According to PET-OMAD-S+D3(BJ) (machine-learned potential), orthorhombic Bi₂Se₂Te (space group Immm) (remark: doubtful: it relaxed to a cell whose proportions differ from the given one's by over 8%) has a unit cell volume (10 atoms) of 295.1 Å³. According to DFT-r2SCAN, tetragonal ZrNbN₂ (space group P4/mmm) has a unit cell volume of 45.54 Å³ and a number of atoms in the cell of 4. At the DFT-PBEsol level, tetragonal CuAuIn₄ (space group I422) shows a unit cell volume of 245.4 Å³ and a number of atoms in the cell of 12. At the DFT-PBEsol level, rhombohedral Hf₃Al₂B₄ (space group R32) shows a unit cell volume (hexagonal axes) of 329.8 Å³, a number of atoms in the cell of 27 and a volume per atom of 12.22 Å³. At the RPBE level, Cu2ZnSnS4 (space group I-4) shows a unit cell volume of 339.5 Å³ and a number of atoms in the cell of 16. At the MACE-MPA-0 (machine-learned potential) level, monoclinic Pb₄HgSe₅ (space group C2/m) shows a unit cell volume of 582.5 Å³ and a number of formula units Z of 2. According to DFT-PBEsol, kesterite-type Cu₂ZnSiSe₄ has a unit cell volume of 331.7 Å³ and a number of formula units Z of 2. At the HISS level, tetragonal MgInZr₈Ag₂ (space group I4/mmm) shows a unit cell volume (24 atoms) of 532.5 Å³.